Simulation summary

Crystal; Space group; Method; Remark; Result
HgZnSe2; P3m1; Stillinger-Weber (force field); -; "cell volume (4 atoms) 101.1 Å³; volume per atom 25.27 Å³"
MnFePtNi; Pmm2; MACE-MPA-0 (machine-learned potential); -; "unit cell volume 52.75 Å³; number of atoms in the cell 4"
BaCaTi2O6; P4/mmm; rigid-ion Morse (force field); -; "conventional cell volume 121.1 Å³; number of formula units Z 1"
Ba2Sn3O8; C2/m; MACE-MPA-0 (machine-learned potential); -; conventional cell volume (Z = 2) 436.0 Å³
MgHgZn2S4; R3m; PET-MAD-S 1.6+D3(BJ) (machine-learned potential); -; "cell volume V (hexagonal axes) 516.4 Å³; number of formula units Z 3; volume per atom 21.52 Å³"
ZnTa2O6; C2; HSE; -; cell volume (Z = 2) 225.4 Å³
BiSbOS2; Cm; SevenNet-0 (machine-learned potential); -; "volume of the conventional unit cell 480.9 Å³; number of formula units Z 4"
DyMnSi3; Cmmm; GGA-PBE; -; cell volume V (20 atoms) 341.2 Å³
In2AsP; P21/m; GGA-PBE; -; "conventional cell volume 454.8 Å³; number of atoms in the cell 16"
NbVRh4Sn2; Cmmm; HSE; not the ground state; "unit cell volume 249.1 Å³; number of atoms in the cell 16"
TiAlSi; Pm; r²SCAN; -; "unit-cell volume 89.78 Å³; number of atoms in the cell 6; volume per atom 14.96 Å³"
zinc-blende CdTe; F-43m; PET-OMat-S (machine-learned potential); -; "conventional cell volume (8 atoms) 291.1 Å³; volume per atom 36.38 Å³"
VTc2Ge; Fm-3m; r²SCAN+rVV10; -; "unit-cell volume 217.4 Å³; number of formula units Z 4"
Cd2SeTe; Cm; GGA-PBEsol; -; "volume of the unit cell (16 atoms) 496.9 Å³; volume per atom 31.05 Å³"
Sr2Si5N8; Pmn21; LDA; -; "volume of the unit cell 355.5 Å³; number of formula units Z 2"
ZrC; P63/mmc; r²SCAN; -; "cell volume 104.6 Å³; number of atoms in the cell 8"
AsS2; P-3m1; HSE06+D3(BJ); -; "cell volume V 56.31 Å³; number of formula units Z 1"
BaCoF6; R-3m; HSE; -; "unit cell volume (hexagonal axes) 343.1 Å³; number of atoms in the cell 24; volume per atom 14.29 Å³"
LaYSn6; Fm-3m; GGA-PBEsol; -; "unit cell volume 825.6 Å³; number of atoms in the cell 32"
Ba3Sr3TiO8; C2/m; SevenNet-l3i5+D3(BJ) (machine-learned potential); -; conventional cell volume (30 atoms) 562.4 Å³
Ba2TlSbO6; I4/m; mBEEF; -; "unit cell volume (Z = 2) 302.1 Å³; volume per atom 15.11 Å³"
RbAcSeTe; R3m; r²SCAN; -; "volume of the conventional unit cell (hexagonal axes) 481.9 Å³; number of formula units Z 3; volume per atom 40.16 Å³"
Sr2AuAs; Fm-3m; PET-OMat-S (machine-learned potential); -; "volume of the unit cell 452.3 Å³; number of formula units Z 4"
YLuBi; P4/nmm; r²SCAN; -; unit cell volume (6 atoms) 171.7 Å³